Cs2NaAsO4 (space group P2_1/m); r²SCAN; isochoric heat capacity (50 K) 62.4 J/(mol K); isochoric heat capacity (100 K) 104.8 J/(mol K); isochoric heat capacity (200 K) 144.8 J/(mol K); isochoric heat capacity (298 K) 164.0 J/(mol K); isochoric heat capacity (600 K) 187.2 J/(mol K); isochoric heat capacity (1000 K) 195.2 J/(mol K)
Ni5InAs (space group P4/mmm); PBEsol+DMFT; electronic heat capacity coefficient γ 4.634 mJ/(mol K²)
VTiSiC3 (space group P3m1), +3.6% shear strain between [11-20] and [1-100]; PBEsol+DMFT; electronic heat capacity coefficient γ 7.578 mJ/(mol K²)
HfTiSi (space group P4/nmm); PBEsol+DMFT; electronic heat capacity coefficient γ 5.235 mJ/(mol K²)
SrAm2Se4 (space group I-42d); r2SCAN+rVV10; energy above hull 41 meV/atom; cohesive energy 4.55 eV/atom; states at Fermi level 0.71 per eV per atom; unenhanced Sommerfeld coefficient 11.76 mJ/(mol K²); density 8.29 g/cm³; formation energy with spin-orbit coupling -2.003 eV/atom
BaCu2S2 (space group I4/mmm), element: Ba; r2SCAN, harmonic; ratio of the lowest phonon gap's upper edge to its lower (1 if there is no gap) by r2SCAN 1.11; zero-point energy by r2SCAN 26.5 meV per atom; vibrational entropy at 298 K by r2SCAN 195.0 J/(mol K); mean frequency of Ba's vibrations by r2SCAN 80 cm⁻¹; mean force constant of Ba by r2SCAN 59 N/m; root-mean-square displacement of Ba along one axis at 0 K by r2SCAN 0.0416 Å
Li2Mg2Si4O11 (space group P-1); r²SCAN; isochoric heat capacity (50 K) 28 J/(mol K); isochoric heat capacity (100 K) 104 J/(mol K); isochoric heat capacity (200 K) 232 J/(mol K); isochoric heat capacity (298 K) 308 J/(mol K); isochoric heat capacity (600 K) 410 J/(mol K); isochoric heat capacity (1000 K) 448 J/(mol K)
GaAlAsSb (space group P3m1); GGA-PBEsol; entropy at 298.15 K 134.20 J/(mol K)